Compound; Space group; Method; Theoretical band gap Eg [eV]
La6PtMg2; P-62m; r²SCAN; 0.00